At the DFT-PBEsol level, Be2Mg3SSe4 (space group I-4m2, no. 119) shows an electron effective mass of 0.26 electron masses.